Simulation summary

1. CSi3 (Fmm2): DFT-PBEsol unit cell volume 243.8 Å³, number of atoms in the cell 16, volume per atom 15.24 Å³
2. CdFeI4 (I-4): r2SCAN+rVV10 unit cell volume (Z = 2) 464.6 Å³
3. Sc4Pd2HgIn (C2/m): SevenNet-l3i5 (machine-learned potential) unit cell volume 323.8 Å³, number of atoms in the cell 16, volume per atom 20.24 Å³
4. KSi2N3 (Imm2): r2SCAN+rVV10 unit cell volume (Z = 2) 133.4 Å³
5. Ga5N2AsSb2 (R3m): PET-OMat-S (machine-learned potential) unit cell volume (hexagonal axes, 30 atoms) 623.0 Å³
6. beta-NaC2N3: DFT-PBEsol unit cell volume (24 atoms) 335.7 Å³
7. Co2Si (Pnma): DFT-r2SCAN unit cell volume 125.3 Å³, number of atoms in the cell 12, volume per atom 10.44 Å³
8. BiPO4 (C2): DFT-r2SCAN unit cell volume (Z = 2) 162.5 Å³, volume per atom 13.54 Å³
9. Ti4NiGaN2 (P-6m2): PET-OMat-S (machine-learned potential) unit cell volume (Z = 1) 100.2 Å³
10. CoCuSn2 (Pmn21): PET-OMat-S (machine-learned potential) unit cell volume (8 atoms) 137.6 Å³, volume per atom 17.20 Å³
11. Hf3SnO8 (Immm): optB88-vdW unit cell volume 301.5 Å³, number of formula units Z 2, volume per atom 12.56 Å³
12. hcp Rh: DFT-r2SCAN unit cell volume (2 atoms) 27.53 Å³, volume per atom 13.76 Å³
13. Ca2CoIr2 (Immm): DFT-r2SCAN unit cell volume (10 atoms) 199.8 Å³
14. Ca2CuO2I (R-3m): PET-OMAD-S+D3(BJ) (machine-learned potential) unit cell volume (hexagonal axes, 18 atoms) 347.3 Å³, volume per atom 19.29 Å³
15. cubic perovskite RbMnCl3: DFT-HSE06 unit cell volume 130.6 Å³, number of atoms in the cell 5
16. Ge3Si11 (Imm2): SevenNet-0 (machine-learned potential) unit cell volume 588.7 Å³, number of atoms in the cell 28